Simulation summary

r²SCAN run on PdNa2SiP2 (Ibam) finished: volume per atom = 18 Å³ per atom
PBEsol run on ordered Si0.5Ge0.25Sn0.25 (R-3m) finished: volume per atom = 24 Å³ per atom
r²SCAN run on CdBi2GeO6 (Pbcn), at 300 K finished: median MFP of heat-carrying phonons = 2.3 nm, median group velocity of heat-carrying phonons = 1.5 km s⁻¹, median phonon lifetime (heat-carrying modes) = 1.8 ps
r²SCAN run on ordered CaGa0.2Al0.8Si (P-6m2) finished: Drude plasma energy ħΩ_p = 3.58 eV, rms electron group velocity at EF = 5.16 ×10⁵ m/s, λ × ρ0 = 21.4 ×10⁻¹⁶ Ω m², smallest intraband plasma frequency = 2.31 eV, largest intraband plasma frequency = 4.07 eV, resistivity × MFP along the best axis = 17.4 ×10⁻¹⁶ Ω m²
r2SCAN+rVV10 run on Al4GeSe3S (P1), temperature: 300 finished: c-axis κ_lat at room temperature from first-principles Boltzmann transport (r²SCAN) = 13.08 W/mK
r²SCAN run on ordered LiTa0.25Nb0.75O3 (R3) finished: first-order pressure coefficient of the electronic gap = 8.4 meV/GPa, calculated ∂Eg/∂(ln V) = -1.01 eV, bulk modulus −V(∂P/∂V) = 120 GPa
r²SCAN run on monoclinic neodymium niobate, at 600 K finished: median MFP of heat-carrying phonons = 4.0 nm, median group velocity of heat-carrying phonons = 2.9 km s⁻¹, median phonon lifetime (heat-carrying modes) = 1.4 ps
r²SCAN run on Mg2Au3 (I4/mmm) finished: elastic shear modulus = 29.9 GPa, Young's modulus of elasticity = 81.7 GPa, transverse contraction ratio = 0.37, crystallographic density Dx = 12.1 g/cm³, bulk modulus −V(∂P/∂V) = 100 GPa, universal anisotropy = 5.0
r²SCAN run on NbTlO2F2 (Cc) finished: ε_elec from r2SCAN = 3.79
r2SCAN with HSE06 band edges run on zinc scandium sulfide ZnSc2S4 (Fd-3m), interstitial Sc, in the growth that favours it most (remark: further charges may be stable) finished: midgap formation energy = -0.67 eV
SevenNet-0+D3(BJ) (machine-learned potential) run on scandium indium oxide ScInO3 (Pnma) finished: E_form = -2.6 eV/atom
HSE06 run on Ti6C3S2 (C2/m) finished: volume per atom = 13 Å³ per atom